Formula  Symmetry  Method  Result
UB4  P4/mbm, No. 127  HSE06+D3  unit-cell volume (Z = 4) 193.0 Å³
Ga3Ni5Nd4  Pm, No. 6  PBE  unit-cell volume 228.5 Å³; number of formula units Z 1; volume per atom 19.04 Å³
Co3MnLa2P4  P-4m2, No. 115  SCAN+rVV10  unit-cell volume (10 atoms) 147.9 Å³
Lu4Nb3O16As  P-4, No. 81  r2SCAN+rVV10  unit-cell volume (Z = 1) 279.1 Å³
In8Au3Cu  P422, No. 89  HSE06  unit-cell volume (Z = 1) 260.4 Å³
La4PtO8  Cmmm  r2SCAN+U+rVV10  unit-cell volume 372.1 Å³; number of atoms in the cell 26; volume per atom 14.31 Å³
W2SiGe3  Amm2, No. 38  r2SCAN  unit-cell volume 179.5 Å³; number of atoms in the cell 12
NbScCaBaO6  F-43m, No. 216  r2SCAN  unit-cell volume 537.0 Å³; number of atoms in the cell 40
AlAgS2  R-3m, No. 166  SOGGA  unit-cell volume (hexagonal axes) 228.3 Å³; number of atoms in the cell 12
SnCd2Se4  I-4, No. 82  r2SCAN+rVV10  unit-cell volume (14 atoms) 394.5 Å³
Ruddlesden-Popper TiSr2O4  -  r2SCANh  unit-cell volume 189.0 Å³; number of formula units Z 2
NbAs  P42mc, No. 105  PBEsol  unit-cell volume 137.2 Å³; number of formula units Z 4